Calculated properties

compound	symmetry	theory	result
Nb3CrB7	Cmcm	DFT-r2SCAN	resistivity × MFP, worst axis 19.1 ×10⁻¹⁶ Ω m²; transport spin polarization -1 %
HfNb2Be9	R-3m	DFT-r2SCAN	resistivity × MFP, worst axis 25.0 ×10⁻¹⁶ Ω m²
PtCu2Au6	C2/m	DFT-r2SCAN	resistivity × MFP, worst axis 11.0 ×10⁻¹⁶ Ω m²
CrFeAs2	Pnnm	DFT-r2SCAN	resistivity × MFP, worst axis 28.9 ×10⁻¹⁶ Ω m²; transport spin polarization 43 %
Cu2O(AsO4)	Pnnm	DFT-r2SCAN	resistivity × MFP, worst axis 118 ×10⁻¹⁶ Ω m²
SrRh4Sn6	I-42m	DFT-r2SCAN	resistivity × MFP, worst axis 59.5 ×10⁻¹⁶ Ω m²
CaRhIrP2	C2/m	DFT-r2SCAN	resistivity × MFP, worst axis 43.6 ×10⁻¹⁶ Ω m²
Zr6CoPd	I4/mmm	DFT-r2SCAN	resistivity × MFP, worst axis 17.5 ×10⁻¹⁶ Ω m²; transport spin polarization 11 %